Computed values

V2W (P63/mmc) / r2SCAN+SOC / volume of the unit cell: 169.0 Å³ / number of atoms in the cell: 12
1T-VTe2 / DFT-LDA (remark: doubtful) / volume of the unit cell: 67.81 Å³ / number of atoms in the cell: 3
YZn3Ru2 (Cmmm) / r2SCAN+rVV10 / volume of the unit cell: 194.8 Å³ / number of atoms in the cell: 12 / volume per atom: 16.23 Å³
ordered W0.5Mo0.5Te2 (Pm) / rev-vdW-DF2 / volume of the unit cell (12 atoms): 321.9 Å³ / volume per atom: 26.82 Å³
Li2BiIO6 (Fm-3m) / r2SCAN meta-GGA / volume of the unit cell (Z = 4): 561.2 Å³
Ti5Co2CuC5 (P4/mmm) / r2SCAN meta-GGA / volume of the unit cell: 138.1 Å³ / number of atoms in the cell: 13 / volume per atom: 10.62 Å³
SrAuAl2Si (I4mm) / r2SCAN meta-GGA / volume of the unit cell: 203.0 Å³ / number of formula units Z: 2
B3N2P (Amm2) / r2SCAN+D3(BJ) / volume of the unit cell: 270.0 Å³ / number of formula units Z: 4 / volume per atom: 11.25 Å³